Simulation summary

[r2SCAN meta-GGA] SrMgCu2 in R-3m: energy above hull = 53 meV/atom, cohesive energy = 2.87 eV/atom, states at Fermi level = 0.47 per eV per atom, unenhanced Sommerfeld coefficient = 4.44 mJ/(mol K²), density = 4.33 g/cm³
[PBEsol+DMFT] Fe6 Ge6 Ni1 in Immm: electronic heat capacity coefficient γ = 290.7 mJ/(mol K²)
[r2SCAN meta-GGA] As4 Hf2 Ni2 Pd2 Ti1 in Pm: isochoric heat capacity (50 K) = 75 J/(mol K), isochoric heat capacity (100 K) = 174 J/(mol K), isochoric heat capacity (200 K) = 241 J/(mol K), isochoric heat capacity (298 K) = 258 J/(mol K), isochoric heat capacity (600 K) = 271 J/(mol K), isochoric heat capacity (1000 K) = 273 J/(mol K)
[r2SCAN meta-GGA] Au1 Cu2 Pt5 in Pbam: energy above hull = 44 meV/atom, cohesive energy = 5.04 eV/atom, states at Fermi level = 0.91 per eV per atom, unenhanced Sommerfeld coefficient = 17.12 mJ/(mol K²), density = 18.35 g/cm³, formation energy with spin-orbit coupling = -0.079 eV/atom
[r2SCAN meta-GGA] Ti5Ga3 in I4/mcm: energy above hull = 0.0 meV/atom, cohesive energy = 4.50 eV/atom, states at Fermi level = 0.47 per eV per atom, unenhanced Sommerfeld coefficient = 8.80 mJ/(mol K²), density = 5.75 g/cm³
[r²SCAN, harmonic] C1 Mo2 Pr1 Si2 in P4/mmm, at: M: ratio of the lowest phonon gap's upper edge to its lower (1 if there is no gap) by r2SCAN = 1.17, zero-point energy by r2SCAN = 49.4 meV per atom, vibrational entropy at 298 K by r2SCAN = 148.8 J/(mol K), lowest phonon at M (negative if imaginary) by r2SCAN = 103 cm⁻¹
[r2SCAN meta-GGA] Mn1 Se2 Ti6 in P6̄2m: energy above hull = 33 meV/atom, cohesive energy = 4.66 eV/atom, states at Fermi level = 0.60 per eV per atom, unenhanced Sommerfeld coefficient = 12.78 mJ/(mol K²), density = 5.88 g/cm³
[r2SCAN meta-GGA] Ir1 Ru1 Y1 Zr1 in F4̄3m: energy above hull = 77 meV/atom, cohesive energy = 6.52 eV/atom, states at Fermi level = 0.32 per eV per atom, unenhanced Sommerfeld coefficient = 3.00 mJ/(mol K²), density = 10.6 g/cm³, formation energy with spin-orbit coupling = -0.708 eV/atom